{"compound": "SrPd5Sb2", "space_group": "Immm", "method": "r²SCAN", "unit cell volume (16 atoms) [Å³]": 322.9, "volume per atom [Å³]": 20.18}
{"compound": "NbC", "space_group": "P63/mmc", "method": "r²SCAN", "unit cell volume [Å³]": 44.88, "number of atoms in the cell": 4}
{"compound": "CrPm6Si2S14", "space_group": "P1, no. 1", "method": "r²SCAN", "unit cell volume (Z = 1) [Å³]": 506.0}
{"compound": "Sr2(PO4)I", "space_group": "P21/c", "method": "r²SCAN", "unit cell volume (Z = 4) [Å³]": 639.4, "volume per atom [Å³]": 19.98}
{"compound": "Ba2PdSe (barium palladium selenide)", "space_group": "R-3m, no. 166", "method": "GGA-PBEsol", "unit cell volume (hexagonal axes, 12 atoms) [Å³]": 412.8}
{"compound": "intermetallic V5W4Cr", "space_group": "P4/mmm, no. 123", "method": "r²SCAN", "unit cell volume (Z = 1) [Å³]": 141.1}
{"compound": "ferroelectric strontium bismuth niobate", "method": "HSEsol", "unit cell volume [Å³]": 753.8, "number of formula units Z": 4}
{"compound": "PbAg7P3S12", "space_group": "P21/c, no. 14", "method": "LAK", "remark": "it relaxed far from the starting structure", "unit cell volume (92 atoms) [Å³]": 2179}